Calculated properties

| formula | space group | method | remark | net moment per formula unit [μB] |
|---|---|---|---|---|
| MnN | I4/mmm | PW91 | - | 0.00 |
| FeSi$_{22}$O$_{44}$(AsO$_{4}$) | P1 | DFT-r2SCAN | the magnetic order is undecided | 5.00 |
| Y$_{5}$Pd$_{3}$ | P6$_{3}$/mcm | DFT-r2SCAN | - | 0.00 |
| C$_{10}$H$_{2}$F$_{3}$ | Amm2 | DFT-r2SCAN | - | 0.00 |
| Sr2UO5 | P21/c | DFT-r2SCAN | - | 0.00 |
| Hg$_{2}$Zr$_{5}$N$_{4}$ | P$\bar{3}$m1 | DFT-r2SCAN | - | 0.00 |
| IrAlSi | Pbca | DFT-r2SCAN | - | 0.00 |
| Fe$_{2}$NiNO | I4mm | DFT-PBE | another spin order may be lower | 6.89 |